Calculations on Si2CNF [P3m1, No. 156] with r²SCAN yield a unit cell volume of 56.75 Å³ and a number of atoms in the cell of 5.

With GGA-PBE, we obtain for Au2Ag4Cl5Br [P3m1, No. 156] a unit-cell volume of 336.5 Å³ and a number of formula units Z of 1.

With r2SCAN0, we obtain for wurtzite BeO a cell volume V (4 atoms) of 26.92 Å³.

Calculations on Fe10O13(OH)2Br2 [C2] with r2SCAN+U+rVV10 yield a unit cell volume of 780.7 Å³ and a number of formula units Z of 2.